| Compound | Symmetry | System | Theory | Remark | Result | experiment |
|---|---|---|---|---|---|---|
| K2Ba2Pt | R3m, rhombohedral | - | r2SCAN+rVV10 | - | atomic volume 54.9 Å³/atom | - |
| FeTc2O8 | C2/m | - | r2SCAN+rVV10 | the magnetic order is undecided | maximum on-site magnetic moment 3.59 Bohr magnetons; μ_0M_s 0.30 T; magnitude of the spin polarization at the Fermi level 100 %; min(E_non-FM) − E_FM 1.6 meV per magnetic atom | - |
| MoRu2Be | Fm-3m, cubic | - | PBEsol with the coupling to phonons | - | electronic specific heat coefficient γ 2.30 mJ/(mol K²) | - |
| In2GaAlSb4 | P-42m, tetragonal | - | DFT (LDA) | - | atomic volume 30.5 Å³/atom | - |
| MgCNi3 | Pm-3m, cubic | - | revPBE | - | atomic volume 11.4 Å³/atom | - |
| IrBi2 | P21/c | - | DFT-PBE | - | atomic volume 25.7 Å³/atom | - |
| diantimony trioxide | Iba2, orthorhombic | - | r2SCAN+rVV10 | - | D_calc 5.94 g/cm3; formation energy with respect to competing phases 22 meV per atom; atomisation energy per atom 4.26 eV atom⁻¹ | Sb2O3 (phase not stated): cohesive energy = 4.14 eV per atom (heats of formation); Sb2O3 (valentinite, Pccn): density = 5.8292 g/cm³ (298 K, X-ray diffraction) |
| HfNiSi | F-43m | at 8 GPa | DFT-PBE | - | lowest optical phonon frequency at Γ (imaginary shown as negative) 254.5 cm-1 | - |
| GdCo12B6 | R-3m, rhombohedral | - | DFT (r2SCAN) | - | magnetic moment per atom 0.14 μ_B/atom | saturation moment per atom = 0.111 μB (SrNi12B6 type, 4.2 K) |
| 1T-SnSe2 | P-3m1 | sheet, 3 layers | PBE+D3(BJ) | - | cleavage energy 0.38 J/m² | - |
| carbon | Fd-3m, cubic | (001) in-plane biaxial strain of +1.6%, no out-of-plane cell relaxation | DFT-PBE | - | computed smallest direct gap 5.253 eV | unstrained C (diamond, Fd-3m): smallest direct gap = 7.02 eV (single crystal, 295 K, type IIb, optical) |
| NiCuAl2 | Imm2 | (100) surface, 6.9 Å film | DFT-PBEsol | - | surface energy 1.61 J/m² | - |
| LiBeBO3 | Cc | - | hybrid DFT (HSE06) | - | computed electronic band gap 8.49 eV | - |
| KCrN2F4 | I-4m2, tetragonal | - | r2SCAN+U | - | maximum on-site magnetic moment 2.25 Bohr magnetons; μ_0M_s 0.00 T; min(E_non-FM) − E_FM -3 meV per magnetic atom | - |
| ThZrF8 | P-42m, tetragonal | temperature: 300 | self-consistent phonons (a learned potential corrected by r2SCAN, on DFT's structure as the potential relaxed it when warm) | - | minimum static SCPH frequency in the supercell at 300 K with a machine-learned potential corrected to r2SCAN -23 cm-1; lowest cell-doubling ω_static (SCPH, 300 K, r2SCAN-corrected MLP) -11 cm-1; static SCPH frequency of the lowest zone-center optical mode at 300 K using an r2SCAN-corrected MLIP -23 cm-1; anharmonicity measure σ at 300 K from SCPH with an r2SCAN-corrected potential 0.26; SCPH atomic volume at 300 K using an r2SCAN-corrected potential 12.83 Å³/atom | - |
| Ba(SCN)2 | P-4m2 | - | DFT (r2SCAN) | - | magnetic moment per atom 0.00 μ_B/atom | - |